DFT results

When Sr3Sb2O in Cmcm, #63 is calculated with r²SCAN+rVV10, the interband ε2 (3 eV) is 4.1 and the interband ε2 (5 eV) is 6.9.